First-principles data

| formula | symmetry | system | method | remark | result |
|---|---|---|---|---|---|
| Tl2MoO2S2 | C2/c, monoclinic | - | MS0 | doubtful: it includes the strain energy of another functional's geometry | enthalpy of formation -1.03 eV/atom |
| RbCuHfSe3 | P21/m | - | r²SCAN+rVV10 | - | mean Bader effective charge Q_B of Rb 0.81 e; mean Bader effective charge Q_B of Cu 0.33 e; mean Bader effective charge Q_B of Hf 2.08 e; mean Bader effective charge Q_B of Se -1.07 e |
| Ba3ZnTe2S3(10-10) surface | P6_3/m, hexagonal | - | r²SCAN+rVV10 | - | VBM depth below vacuum 3.73 eV |
| Hf3PN6 | Cmc2_1, orthorhombic | free holes | HSE06 + SOC | - | Seebeck coefficient α for a doping density of 1e+18/cm³ at 600 K 6 μV K⁻¹; Seebeck coefficient α for a doping density of 1e+19/cm³ at 600 K 6 μV K⁻¹; Seebeck coefficient α for a doping density of 1e+20/cm³ at 600 K 5 μV K⁻¹; Seebeck coefficient α for a doping density of 1e+21/cm³ at 600 K -2 μV K⁻¹ |
| Tl2AgScF6 | Fm-3m | - | DFT-r2SCAN | - | theoretical energy gap 2.78 eV |
| CeCdAsO | P4/nmm, tetragonal | - | DFT-r2SCAN | - | net spin moment 0.00 μB/atom |
| LaAl3O6 | C2/c | V on Al's site | the study of a defect in HSE06 (with r²SCAN's lattice and size correction) | - | depth of the defect donor level from the conduction band edge (HSE06 hybrid functional) 2.57 eV; HSE06 defect acceptor level above the VBM 4.91 eV; depth of the deepest CTL from the closest band edge (HSE06 hybrid functional) 2.57 eV |
| Ta4Re | I4/m, tetragonal | - | DFT-r2SCAN | - | cell volume per atom 17.3 Å³/atom |
| Ca3Rh2Ge4 | C2/m | - | DFT-r2SCAN | - | d_NN(Rh–Ge) 2.42 Å; d_NN(Ca–Ge) 3.05 Å |
| Sr2PtRuO6 | C2/m, monoclinic | - | DFT-r2SCAN | - | relative change in magnetic moment per unit volumetric strain, (dM/M)/(dV/V) 0.65; hydrostatic bulk modulus 124 GPa |
| K2Sr2STe2 | Immm, orthorhombic | - | DFT-r2SCAN | - | bulk modulus 23 GPa |
| Pd3Pt2In | P2_1/m, monoclinic | - | DFT-r2SCAN | - | average interband dielectric loss factor ε″ over the 800–2500 nm band 52 |